Computed values

We ran r2SCAN on BiSnSbO6 in P-31c and found that its mean Bi on-site force constant is 136 N/m, its mean Sn on-site force constant is 431 N/m, its mean Sb on-site force constant is 573 N/m and its mean O on-site force constant is 205 N/m.